We ran r2SCAN+rVV10 on Cr4AgZnO8 (space group F-43m) and found that its conventional cell volume (Z = 4) is 599.5 Å³. We ran r2SCAN+rVV10 on Zn3HfS5 (space group P3m1) and found that its cell volume V (Z = 1) is 185.2 Å³.